Q: What does r²SCAN+rVV10 give for hexagonal K3Sb?
A: The conduction-band density of states effective mass is 0.18 mₑ, the minimum directional electron effective mass is 0.15 mₑ, the maximum directional electron effective mass is 0.20 mₑ, the energy separation to the next conduction band at the CBM is 2.08 eV, the m*_DOS,h is 25.00 mₑ and the smallest principal effective mass of holes is 2.67 mₑ.

Q: What does r²SCAN+rVV10 give for Ag3CsSe2 [C2/m, No. 12]?
A: The conduction-band density of states effective mass is 0.19 mₑ, the minimum directional electron effective mass is 0.20 mₑ, the maximum directional electron effective mass is 0.22 mₑ, the energy separation to the next conduction band at the CBM is 1.31 eV, the m*_DOS,h is 2.12 mₑ and the smallest principal effective mass of holes is 0.25 mₑ.

Q: What does r²SCAN+rVV10 give for AtBiO [P4/nmm, No. 129]?
A: The conduction-band density of states effective mass is 0.47 mₑ, the minimum directional electron effective mass is 0.15 mₑ, the maximum directional electron effective mass is 3.13 mₑ, the energy separation to the next conduction band at the CBM is 1.27 eV, the m*_DOS,h is 3.03 mₑ and the smallest principal effective mass of holes is 0.36 mₑ.

Task: estimate the DFT (r2SCAN) result for BaP2Zn2 [P-3m1, No. 164].
Answer: conduction-band density of states effective mass 2.07 mₑ, minimum directional electron effective mass 0.34 mₑ, maximum directional electron effective mass 1.50 mₑ, energy separation to the next conduction band at the CBM 1.21 eV, m*_DOS,h 0.80 mₑ and smallest principal effective mass of holes 0.33 mₑ

Task: estimate the r²SCAN+rVV10 result for CsIO3 [Pmn21, No. 31].
Answer: conduction-band density of states effective mass 0.66 mₑ, minimum directional electron effective mass 0.46 mₑ, maximum directional electron effective mass 1.19 mₑ, energy separation to the next conduction band at the CBM 0.41 eV, m*_DOS,h 0.90 mₑ and smallest principal effective mass of holes 0.66 mₑ

Q: What does r²SCAN+rVV10 give for InNbO3 [R-3, No. 148]?
A: The conduction-band density of states effective mass is 8.44 mₑ, the minimum directional electron effective mass is 2.03 mₑ, the maximum directional electron effective mass is 2.31 mₑ, the energy separation to the next conduction band at the CBM is 0.36 eV, the m*_DOS,h is 0.70 mₑ and the smallest principal effective mass of holes is 0.45 mₑ.

Q: What does DFT (r2SCAN) give for GaBN2 [R-3m]?
A: The conduction-band density of states effective mass is 1.125 mₑ, the minimum directional electron effective mass is 0.436 mₑ, the maximum directional electron effective mass is 0.559 mₑ, the smallest direct gap between the first and second conduction bands near the band edge is 4.48 eV, the m*_DOS,h is 3.791 mₑ and the smallest principal effective mass of holes is 0.635 mₑ.

Q: What does DFT (r2SCAN) give for O3Sb2 [Pnma, No. 62]?
A: The conduction-band density of states effective mass is 2.70 mₑ, the minimum directional electron effective mass is 0.51 mₑ, the maximum directional electron effective mass is 4.05 mₑ, the energy separation to the next conduction band at the CBM is 0.00 eV, the m*_DOS,h is 4.07 mₑ and the smallest principal effective mass of holes is 0.43 mₑ.